Simulation summary

| crystal | symmetry | system | method | cleavage energy [J/m²] |
|---|---|---|---|---|
| WMoS3Se | Pm, No. 6 | isolated sheet, thickness of 3 layers | PET-MAD-S 1.6+D3(BJ) (machine-learned potential) | 0.5 |
| In3GaSe3S | Pm, No. 6 | isolated sheet, 1L | PET-OMat-S+D3(BJ) (machine-learned potential) | 0.3 |
| Ga2TeSe | R3m | sheet, 3 layers | DFT-LDA | 0.2 |
| rhombohedral Sb2Se3 | R-3m, No. 166 | isolated sheet, thickness of 3 layers | r2SCAN+D3(BJ) | 0.3 |
| AsSbSe2Te | R3m, No. 160 | isolated sheet, 1L | PBE+D3(BJ) | 0.5 |
| BiSbSeTe2 | C2/m, No. 12 | isolated sheet, thickness of 3 layers | PBE+D3(BJ) | 0.4 |
| Ga4Se3S | Cm, No. 8 | isolated sheet, thickness of 2 layers | rVV10 | 0.3 |
| 4H-PbI2 | P63mc, No. 186 | isolated sheet, 1L | r2SCAN+D3(BJ) | 0.2 |
| BiGaTa2Se8 | P2, No. 3 | isolated sheet, 1L | PET-OMAD-S+D3(BJ) (machine-learned potential) | 0.7 |
| 1T-PtSe2 | P-3m1 | sheet, 2 layers | PBE+D3(BJ) | 0.7 |
| WPBr | R3m, No. 160 | isolated sheet, 1L | PET-OMAD-S+D3(BJ) (machine-learned potential) | 1.0 |
| InTe | P63/mmc, No. 194 | isolated sheet, thickness of 3 layers | r2SCAN+D3(BJ) | 0.2 |
| alpha-PbO | P4/nmm, No. 129 | isolated sheet, thickness of 4 layers | rev-vdW-DF2 | 0.3 |
| Sb2SSeTe | R3m, No. 160 | isolated sheet, thickness of 2 layers | PBE+D3(BJ) | 0.4 |
| Mo2Te3S | Cm, No. 8 | isolated sheet, thickness of 2 layers | r2SCAN+rVV10 | 0.4 |
| HfSnS2Se2 | Pm | sheet, 1 layer | MACE-MPA-0+D3(BJ) (machine-learned potential) | 0.4 |
| Mg2SnBr6 | C2/m, No. 12 | isolated sheet, thickness of 2 layers | PET-MAD-S 1.6+D3(BJ) (machine-learned potential) | 0.2 |
| PbSiCTe | R3m, No. 160 | isolated sheet, 1L | r2SCAN+rVV10 | 0.2 |
| HfVS4 | P2/m, No. 10 | isolated sheet, thickness of 2 layers | PBE+D3(BJ) | 0.5 |
| Sb4SSeTe4 | C2/m, No. 12 | isolated sheet, 1L | PET-OMat-S+D3(BJ) (machine-learned potential) | 0.4 |
| 2H-NbS2 | P63/mmc | sheet, 2 layers | PBE+D3(BJ) | 0.5 |
| Cd2AsI | P3m1, No. 156 | isolated sheet, 1L | DFT-LDA | 0.2 |
| PAsO4 | Pnma, No. 62 | isolated sheet, thickness of 2 layers | rev-vdW-DF2 | 0.9 |
| O1-CoO2 | - | isolated sheet, 1L | rev-vdW-DF2 | 0.4 |